Computed values

Task: estimate the MACE-MPA-0+D3(BJ) (machine-learned potential) result for rhombohedral YSc<sub>3</sub>GaN<sub>5</sub> (yttrium scandium gallium nitride) [R3m].
Answer: unit-cell volume (hexagonal axes, Z = 3) 343.4 Å³